At the r2SCAN meta-GGA level, ordered Mg0.5Cd0.5S in Pna21 shows an elastic constant (C11) of 86.8 GPa, an elastic constant (C12) of 50.4 GPa, an elastic constant (C13) of 43.6 GPa, an elastic constant (C22) of 86.5 GPa, an elastic constant (C23) of 43.6 GPa and an elastic constant (C33) of 93.1 GPa. According to DFT (PBEsol), SrCaO2 in R-3m has a hole mass (harmonic mean over directions) of 0.809 m_e, a shear modulus (Hill average) of 66.91 GPa, a Young's modulus (Hill average) of 165.0 GPa, an elastic constant C11 of 187.2 GPa and an elastic constant C12 of 59.03 GPa. At the r2SCAN meta-GGA level, CaCu5-type ThFe5 shows a unscreened plasma energy of free electrons of 4.15 eV, a least unscreened plasma energy over polarisations of 4.09 eV, a lowest plasmon of 9.76 eV, a plasmonic quality −ε1/ε2 at 633 nm of 0.03, a sunlight absorbed by an opaque piece of 39 % and a daylight through a 10 nm film of 18 %. According to r2SCAN meta-GGA, KScH2As2O8 in C2/c has a gap slope with pressure of -12.0 meV/GPa, a computed gap slope with log volume of 0.49 eV, a computed least direct gap slope with log volume of -2.46 eV and a hydrostatic bulk modulus of 40.8 GPa. At the r²SCAN with spin–orbit coupling level, electrons in the conduction band of K2ZnBr4 (potassium tetrabromozincate) in P21 shows a Seebeck coefficient at 300 K (doping 1e+18 per cm³) of -377 μV/K, a Seebeck coefficient at 300 K (doping 1e+19 per cm³) of -189 μV/K and a Seebeck coefficient at 300 K (doping 1e+20 per cm³) of -57 μV/K. According to r²SCAN+rVV10, RbN in Immm has a largest atomic moment of 0.30 μB, a magnetisation of 0.00 T and a lead of parallel spins over the best other order of -27 meV per magnetic atom. At the r2SCAN meta-GGA level, Sr2ZnIn in P4/mmm shows a width of hyperbolic range of 0.00 eV and a mean interband ε2 from 800 to 2500 nm of 41. At the derived from G0W0@HSE06 level, PbPr2Si2Se8 in Cc (remark: 4f levels left out) shows a widening of HSE06's gap by G0W0 of 0.64 eV. According to r2SCAN meta-GGA, the D019 Co3Pt(10-11) surface (top layer 2 Co, then CoPt) has a moment within spheres of topmost atoms (Co) of 2.09 μB and a moment within spheres of topmost atoms (Pt) of 0.38 μB. According to r²SCAN+rVV10, a film of BaNbO3(110) on calcium oxide (100) (remark: this method failed a lab check: work of separation) has a work of separation of 0.893 J/m². At the r²SCAN+rVV10 level, glassy Hf0.7Al0.22Zr0.08O1.89 (remark: a learned potential made the glass) shows a density of 8.01 g/cm³. According to r2SCAN meta-GGA, TlCoUS3 in Cmcm has a spin polarisation at Fermi level of -100 %. At the r²SCAN+rVV10 level, the (110) surface of AgAlTeSe in I212121 (ending in Se over AgAl, from the bulk band edges) shows a surface ionization energy of 5.77 eV. According to r²SCAN+rVV10 with HSE06 band edges, a SrCuAs(10-10)/silicon(100) junction has a valence offset (film less substrate) of 0.546 eV and a conduction offset (film less substrate) of -0.0450 eV. At the r²SCAN+rVV10 level, C14H14Cl2N4Pb in P2/c shows a computed layer band gap of 1.17 eV, a computed layer least direct gap of 1.30 eV and a computed layer band gap with spin-orbit coupling of 1.15 eV. At the r²SCAN+rVV10 level, RbKPtP2 in Cmcm shows a mean electron mass of 1.10 electron masses. At the r²SCAN+rVV10 level, a film of hexagonal molybdenum disulfide (0001) on beryllium carbide (111) shows a work of separation of 0.833 J/m², a shortest distance across of 2.25 Å and an interface dipole of 1.04 eV. At the r2SCAN meta-GGA level, Y2Au3Al5 in Cmc21 shows a nearest neighbours (Au–Al) of 2.55 Å, a nearest neighbours (Y–Au) of 2.90 Å and a nearest neighbours (Y–Al) of 3.04 Å. According to r2SCAN meta-GGA, ZrPdPtIn in F-43m has a bulk modulus of 165 GPa. At the r²SCAN+rVV10 level, Sb8Te9 in R-3m shows a rms displacement at 298 K (Sb, c) of 0.149 Å, a rms displacement at 298 K (Sb, perpendicular to c) of 0.111 Å, a rms displacement at 298 K (Te, c) of 0.119 Å and a rms displacement at 298 K (Te, perpendicular to c) of 0.101 Å. According to r2SCAN meta-GGA, TaRhPb in F-43m has an energy of formation of -0.18 eV per atom. According to HISS, neutral interstitial N in Ag4Al3 in Immm (periodic cell with 35 atoms) has a density of states within about 0.4 eV of the Fermi level of 0.221 states/eV per atom. According to HSE06 with spin–orbit coupling, electrons in BaSiO3 in C2/c has a Seebeck coefficient at 900 K (doping 1e+18 per cm³) of -539 μV/K, a Seebeck coefficient at 900 K (doping 1e+19 per cm³) of -342 μV/K and a Seebeck coefficient at 900 K (doping 1e+20 per cm³) of -159 μV/K. According to r²SCAN+rVV10, a film of Ba3P4(110) on chromium nitride (100) has a work of separation of 0.83 J/m², a shortest distance across of 2.48 Å and an interface dipole of -0.99 eV. According to r2SCAN meta-GGA, RbLaO2 in R-3m has a bulk modulus of 71 GPa. At the r2SCAN meta-GGA level, the TaCo2B4(100) surface in Immm (slab thickness = 7.6 Å) shows a mean distance to the nearest neighbour of 1.927 Å, a distance between the film's outermost nuclei of 6.105 Å and a shortest distance between two atoms of 1.728 Å. According to DFT-LDA, Mg6Se5S in P-62m has a mean electronic relative permittivity of 6.556, a long-wavelength refractive index (mean over directions) of 2.560 and a birefringence (extraordinary less ordinary index) of 0.003. According to r2SCAN meta-GGA, SrGaTeO5 in C2/c has an electrons per atom (filled shells, Ga 4s) of 0.5, a band centre from the Fermi level (filled shells, Ga 4s) of -7.79 eV, an electrons per atom (filled shells, Ga 4p) of 0.8, a band centre from the Fermi level (filled shells, Ga 4p) of -5.58 eV, an electrons per atom (filled shells, Te 5s) of 1.2 and a band centre from the Fermi level (filled shells, Te 5s) of -9.91 eV. At the r²SCAN+rVV10 level, K2BrCl8 in P-1 shows a mean electron mass of 5.70 electron masses. According to r2SCAN meta-GGA, SrMo2Ge2C in P4/mmm has a permittivity at 633 nm (ε1) of 3.9 and a permittivity at 633 nm (ε2) of 21. At the r²SCAN+rVV10 level, Ba2Ca2Bi3 in C2/m shows a bulk modulus of 28 GPa. At the r²SCAN+U level, La4Co3FeO12 in P-1 shows a field gradient Vzz (Fe) of -1.57 ×10²¹ V/m² and a field gradient's asymmetry (Fe) of 0.52.